DFT results

Crystal & Space group & Theory & Result \\
\hline
monoclinic W$_2$LuCsO$_8$ & P2/c & DFT (r2SCAN) & rms displacement at 298 K (Cs, a) 0.149 Å; rms displacement at 298 K (Cs, b) 0.139 Å; rms displacement at 298 K (Cs, c) 0.120 Å; rms displacement at 298 K (Lu, a) 0.089 Å; rms displacement at 298 K (Lu, b) 0.067 Å; rms displacement at 298 K (Lu, c) 0.069 Å \\
rhombohedral Sn$_3$Si$_4$C$_3$ & R3m & DFT (LDA) & volume 16.9 Å³/atom \\